Computed values

WCe4O10 (I4/m) by r²SCAN+U => in-plane (ab) electron effective mass 18 m_e, electron m* (∥ c) 16 m_e
LiCeBiS4 (Imma) by r²SCAN+rVV10 => conduction-band effective mass along b 16 m_e